First-principles data

Fe3(BO3)2 (space group Pnnm), (011) facet, on: cation by r2SCAN+U => cation-site H2O adsorption energy -0.71 eV, cation-site NH3 adsorption energy -0.83 eV, adsorption energy difference (H2O minus NH3) at a metal or metalloid cation site 0.12 eV
Cs2Pt(IO3)6 (space group R-3), (10-11) facet by r2SCAN => cation-site H2O adsorption energy -0.64 eV, cation-site CO adsorption energy -0.17 eV, adsorption energy difference (CO minus H2O) at a metal or metalloid cation site 0.48 eV